Calculated properties

crystal  symmetry  system  theory  result  experiment
IrPt5Ge2Si  Amm2  -  DFT-PBEsol  min. optical phonon freq. at Γ (imag. as negative) 55.26 1/cm; EPC constant λ 0.423; electronic mean free path ℓ at 300 K 5.970 nm  -
V3NiO8  C2  -  r2SCAN+U  Neel temperature 12 K; molecular-field ordering temperature 21 K; Θ_CW -27 K; energy width of the spin-wave spectrum 9.6 meV; maximum spin-wave velocity 5.5 km s⁻¹; smallest spin wave velocity 0.70 km s⁻¹  -
Sn2NiLa  Cmcm  -  DFT-r2SCAN  average volume per atom 23.6 Å³/atom  -
C6H2N2S2  P-1  -  r2SCAN+rVV10 shifted to the HSE06 gap  energy at which direct absorption first reaches 1 per micrometre 3.01 eV; calculated absorption edge offset above E_g 0.11 eV; energy at which direct absorption first reaches 10 per micrometre 3.19 eV; optical absorption coefficient for vertical transitions at a wavelength of 589 nm 0.00 per μm; ideal solar conversion efficiency of a 0.5 micron thick PV cell without phonon-assisted absorption 4.3 %  -
Ta2Ba2O7  Cmcm  absolute temperature 600 K  DFT-r2SCAN  median free path ℓ of the phonons that carry heat 2.9 nm; median v_g of heat-carrying phonons 2.6 km s⁻¹; median heat-carrier lifetime 1.4 ps  -
P-42m AgIn5Se8(001) on top of C2/m Ga2O3(100)  -  -  r2SCAN+rVV10  work per unit area to separate the interface into two free surfaces 0.389 J m-2; closest atomic contact across the interface 2.47 Å; interface dipole potential -0.0926 eV  -
antimonselite (Sb2Se3)  -  Sb_Se, growth environment most conducive to this defect, lattice site 4c (0.37, 0.25, 0.55)  r2SCAN+rVV10 with HSE06 band edges  defect formation energy at mid-gap 0.72 eV  -
AsSe  P6_3/mmc  P = 4.5 GPa  r2SCAN+D3(BJ)  calculated energy gap 0.00 eV  AsSe (amorphous) at ambient pressure: optical gap 1.55 eV (298 K, photon energy where absorption coefficient is about 8 cm-1, optical transmission)
Cr3Cu2GeS8  R-3m  absolute temperature 300 K  DFT-r2SCAN  median free path ℓ of the phonons that carry heat 210 nm; median v_g of heat-carrying phonons 3.1 km s⁻¹; median heat-carrier lifetime 49 ps  -
Al3Pd2Sm  P6/mmm  -  DFT-r2SCAN  Δa/a_0 in percent at a ΔV/V_0 of 1% 0.38; linear strain along c (%) per 1% increase in volume 0.25  -
Mg5NiO6  C2/m  (111) surface, ending in Mg2O2 over MgNiO2  r2SCAN+U  sphere-integrated magnetisation of the outermost nickel atoms 1.63 μB  -
Mg2GdEu  P4/mmm  -  DFT-r2SCAN  ω_p 2.29 eV; root-mean-square Fermi velocity 2.61 ×10⁵ m/s; interconnect figure of merit ρλ 28.0 ×10⁻¹⁶ Ω m²; ω_p,min 2.05 eV; maximum plasma frequency 2.41 eV; ρλ product along the best axis 25.9 ×10⁻¹⁶ Ω m²  -
FeMnGe  P-62m  -  DFT-r2SCAN  CIE 1976 lightness 80; CIE a* -1; CIELAB b* (+ yellow, − blue) 4; colour coordinate C* (CIELAB) 5  -
La4O5  R-3m  -  DFT-r2SCAN  average volume per atom 16.9 Å³/atom  -
ordered V3Mo1.5W0.5  Amm2  -  DFT-PBEsol  density of electronic states g(E) within roughly 0.4 eV on either side of the Fermi level 1.032 states/eV per atom; isotropic shear modulus μ (Hill approximation) 52.22 GPa; modulus of elasticity (Hill average) 145.8 GPa; maximum zone-centre phonon frequency ω_max of the modelled cell 297.4 1/cm; energy of mixing ΔE_mix (reference states: V3W2 and V3Mo2, both in space group I4/mmm) 1.097 meV/atom; Poisson's ratio ν_H in the Hill approximation 0.396  -
Fm-3m Pb(111) on top of R-3m Bi2Te3(0001)  -  -  r2SCAN+rVV10  closest atomic contact across the interface 3.37 Å; interface dipole potential -0.394 eV  -
PtBa4As  I4/mcm  -  DFT-r2SCAN  ω_p 1.83 eV; root-mean-square Fermi velocity 2.94 ×10⁵ m/s; interconnect figure of merit ρλ 51.1 ×10⁻¹⁶ Ω m²; ω_p,min 1.34 eV; maximum plasma frequency 2.03 eV; ρλ product along the best axis 43.4 ×10⁻¹⁶ Ω m²  -
Mg2RhPd2Zn5  P4/mbm  -  DFT-r2SCAN  Rh 4d electron count per atom (filled states) 8.8; centroid of the occupied Rh 4d PDOS (E_F = 0) -2.08 eV; Pd 4d electron count per atom (filled states) 9.6; centroid of the occupied Pd 4d PDOS (E_F = 0) -3.64 eV; Zn 3d electron count per atom (filled states) 10; centroid of the occupied Zn 3d PDOS (E_F = 0) -7.52 eV  -
low-temperature monoclinic BiPO4  -  p-type carriers  r2SCAN+SOC  Seebeck coefficient at 300 K and a carrier concentration of 1e+18 cm⁻³ 639 uV/K; Seebeck coefficient at 300 K and a carrier concentration of 1e+19 cm⁻³ 441 uV/K; Seebeck coefficient at 300 K and a carrier concentration of 1e+20 cm⁻³ 252 uV/K; Seebeck coefficient at 300 K and a carrier concentration of 1e+21 cm⁻³ 112 uV/K  -
ThNiPb  F-43m  (110) surface, 13.9 Å film  DFT-r2SCAN  VBM depth below vacuum 3.57 eV  -
Au6As2O6SeS  R3  -  rMS-RPBEl  formation energy from the elements -0.18 eV per atom  -
Gd2Ni3Si5  Ibam  -  DFT-r2SCAN  elastic constant C11 241 GPa; elastic constant C12 105 GPa; elastic constant C13 91.6 GPa; elastic constant C22 231 GPa; elastic constant C23 89.0 GPa; elastic constant C33 223 GPa  -
P2Te2O9  Cc  Mn_Te, position 4a, x/a = 0.03, y/b = 0.47, z/c = 0.06  r2SCAN with HSE06 band edges  unpaired electron count at charge +3 2  -
Ga5Ir4Ru  P4/mmm  -  DFT-r2SCAN  interband contribution to ε_2 at 3 eV 14; interband contribution to ε_2 at 5 eV 7.3  -
Mg2FeAsO6  R3  -  DFT-HSE06  largest unsigned sphere-projected magnetic moment among iron sites 3.97 μB; largest unsigned sphere-projected magnetic moment among oxygen sites 0.13 μB  -
GaPtYCa  Amm2  -  DFT-r2SCAN  elastic constant C44 24.3 GPa; elastic constant C55 35.7 GPa; elastic constant C66 32.9 GPa  -
SnAg2BaTe3S  P1  -  r2SCAN+rVV10  ratio of bulk modulus to shear modulus 2.79; v_l 2.78 km s⁻¹; transverse wave speed c_T 1.37 km s⁻¹; Debye-averaged speed of sound 1.54 km s⁻¹; Debye temperature 145 K; κ_min 0.31 W/mK  -
wurtz-stannite CdCu2SiS4  -  -  DFT-r2SCAN  refractive index for light polarized along the a axis 2.569; refractive index for polarisation parallel to the b-axis 2.579; n_c 2.638  -
CrSr2N3  P-1  free carriers (electrons)  HSE06+SOC  Seebeck coefficient at 300 K and a carrier concentration of 1e+18 cm⁻³ -575 uV/K; Seebeck coefficient at 300 K and a carrier concentration of 1e+19 cm⁻³ -378 uV/K; Seebeck coefficient at 300 K and a carrier concentration of 1e+20 cm⁻³ -192 uV/K; Seebeck coefficient at 300 K and a carrier concentration of 1e+21 cm⁻³ -59 uV/K  -
Ti6O  P-31c  migration of the O vacancy, path: the easiest  r2SCAN on a learned potential's paths  barrier height for migration 2.51 eV  -
VNi6Rh2  C2/m  -  DFT-r2SCAN  spontaneous magnetization 0.47 T; spin polarization at the Fermi level -32 %  -
Fe3Ni3Pd2  Pmmm  -  DFT-r2SCAN  N_3d(E_F) of Fe in states/(eV·Fe atom) 0.56; N_3d(E_F) of Ni in states/(eV·Ni atom) 0.46; N_4d(E_F) of Pd in states/(eV·Pd atom) 0.18  -